Simulation summary

We ran r2SCAN+SOC on a neutral Sn vacancy (5-fold site) in Sr3Pd4Sn7 (space group P-1) (28-atom cell, from the pure elements) (remark: doubtful: it includes the strain energy of another functional's geometry) and found that its formation energy is 1.3 eV.
When SnSiO₃ (space group P2/c) (at 600 K) is calculated with r2SCAN, the median free path (heat carriers) is 1.8 nm, the median speed (heat carriers) is 1.5 km/s and the median lifetime (heat carriers) is 1.4 ps.